DFT results

## MnTiSiO5 (C2/c)
HSE06, on the structure from r2SCAN+U, of the electrons alone, at long wavelengths results
birefringence δ: 0.133
index of refraction: 2.020